DFT results

| Compound | Symmetry | Method | Cell volume per atom [Å³/atom] |
|---|---|---|---|
| Mg3N6TaTi2 | C2/m | r2SCAN | 10.0 |